r²SCAN gives LaRbSe2 [R-3m] (at the lattice parameters of RbLaS2) a Debye temperature from elastic wave velocities of 235.2 K.